Calculations on a film of cubic ScPd<sub>3</sub>(110) on orthorhombic MoO<sub>3</sub>(100) with r²SCAN+rVV10 with HSE06 band edges (remark: this method failed a lab check: a barrier's change between two metals on one substrate) yield an electron barrier of 0.26 eV and a hole barrier of 2.95 eV. With r²SCAN+rVV10 with HSE06 band edges, we obtain for monolayer WSe2 on Sc(10-10) (remark: the sheet didn't stay whole; this method failed a lab check: a barrier's change between two contacts, against spectra) an electron barrier of 0.830 eV and a hole barrier of 0.919 eV. Calculations on a film of orthorhombic NbB(010) on triclinic HfZrO<sub>4</sub>(001) [baddeleyite (001)] with r²SCAN+rVV10 with HSE06 band edges (remark: this method failed a lab check: a barrier's change between two metals on one substrate) yield an electron barrier of 1.40 eV and a hole barrier of 3.96 eV. Calculations on a La contact on InGaAs<sub>2</sub>(110) with r²SCAN with HSE06 band edges (remark: this method failed a lab check: a barrier's change between two contacts on one III–V crystal; this method failed a lab check: a barrier's change between two nitrides or other such compounds on Si or Ge) yield an electron barrier of 0.146 eV and a hole barrier of 0.373 eV. Calculations on a-SiO<sub>1.71</sub>N<sub>0.19</sub> on an In<sub>2</sub>AsP substrate with r²SCAN with hybrid band edges (remark: a learned potential made the glass; this method failed its lab check) yield an electron barrier of 4.874 eV and a hole barrier of 2.929 eV. With r²SCAN+rVV10 with HSE06 band edges, we obtain for the SiO<sub>2</sub>(0001) (quartz structure)–CuPd(110) interface an electron barrier of 2.59 eV. Calculations on Fm-3m NiSi2(111) on Pnma SrGd2O4(101) with r²SCAN+rVV10 with HSE06 band edges (remark: this method failed a lab check: a barrier's change between two metals on one substrate; 4f levels left out) yield an electron barrier of 1.13 eV and a hole barrier of 3.95 eV. With r²SCAN+rVV10 with HSE06 band edges, we obtain for a film of tetragonal Ti<sub>5</sub>Si<sub>4</sub>(001) on tetragonal HgCdTe<sub>2</sub>(001) [zincblende (100)] (remark: this method failed a lab check: a barrier's change between two metals on one substrate) an electron barrier of 0.01 eV and a hole barrier of 0.42 eV. Calculations on a film of fcc Au(100) on zinc-blende ZnTe(100), coincidence cell 2 with r²SCAN+rVV10 with HSE06 band edges (remark: this method failed a lab check: a barrier's change between two metals on one substrate) yield an electron barrier of 1.44 eV and a hole barrier of 0.596 eV. In experiments on Au on ZnTe, the Schottky barrier for holes is 0.65 eV. With r²SCAN with HSE06 band edges, we obtain for a ZrNi<sub>2</sub>Si<sub>2</sub> contact on Ge(110) (remark: this method failed its lab check) an electron barrier of 0.52 eV and a hole barrier of 0.13 eV. Calculations on the NbC(100)/ML TiS<sub>3</sub> junction with r²SCAN+rVV10 with HSE06 band edges (remark: the sheet didn't stay whole; this method failed a lab check: a barrier's change between two contacts, against spectra) yield an electron barrier of 0.107 eV and a hole barrier of 1.01 eV. With r²SCAN with HSE06 band edges, we obtain for a MgRh contact on diamond(001) (remark: this method failed its lab check) an electron barrier of 4.45 eV and a hole barrier of 0.85 eV. Calculations on a film of cubic TaN(100) on ferroelectric orthorhombic ZrO<sub>2</sub>(100) with r²SCAN+rVV10 with HSE06 band edges (remark: this method failed a lab check: a barrier's change between two metals on one substrate) yield an electron barrier of 1.00 eV and a hole barrier of 4.50 eV. With r²SCAN+rVV10 with HSE06 band edges, we obtain for Im-3m W(110) on F-43m AlAs(110) (remark: this method failed a lab check: a barrier's change between two metals on one substrate) an electron barrier of 0.539 eV and a hole barrier of 1.44 eV. Calculations on the Sb(0001)/ML PtS<sub>2</sub> junction with r²SCAN+rVV10 with HSE06 band edges (remark: this method failed a lab check: a barrier's change between two contacts, against spectra) yield an electron barrier of 0.429 eV and a hole barrier of 2.221 eV. Calculations on a film of tetragonal CrO<sub>2</sub>(110) on cubic CaSe(100), coincidence cell 2 with r²SCAN+rVV10 with HSE06 band edges (remark: this method failed a lab check: a barrier's change between two metals on one substrate) yield an electron barrier of 2.44 eV and a hole barrier of 0.409 eV.